crystal, symmetry, case, theory, result
Ti₂SeS, No. 187, -, DFT-r2SCAN, V/N 16 A^3/atom
Ba₄Ir₃NbO₁₂, No. 166, at T = 300 K, DFT-r2SCAN, cubic force at classical thermal amplitudes (% of harmonic) 15; 100 × τ_4ph⁻¹/τ_total⁻¹ for heat-carrying modes 10; percentage contribution of tunneling to thermal conductivity 8
YIr/indium phosphide (001), -, -, DFT-r2SCAN, interfacial energy -0.43 J m⁻²
SrCa₂Te₃, No. 71, hole-type charge carriers, HSE06+SOC, thermopower at room temperature for a doping level of 1e+18 cm⁻³ 451 uV/K; thermopower at room temperature for a doping level of 1e+19 cm⁻³ 259 uV/K; thermopower at room temperature for a doping level of 1e+20 cm⁻³ 96 uV/K; thermopower at room temperature for a doping level of 1e+21 cm⁻³ 25 uV/K
ScNiPt2, I4/mmm, -, DFT-r2SCAN, N(EF) 0.69 per eV per atom
Ca₂O(OH)₂, No. 164, -, r2SCAN+rVV10, E_form -2.4 eV/atom
L12 FePd₃, -, under 5 GPa, MEAM (force field), minimum optical phonon frequency ω_min at the Γ point (imaginary modes negative) 131.3 1/cm
Cd₂Hg₂ZnS₅, No. 160, -, DFT-PBEsol, minimum optical phonon frequency ω_min at the Γ point (imaginary modes negative) 21.45 1/cm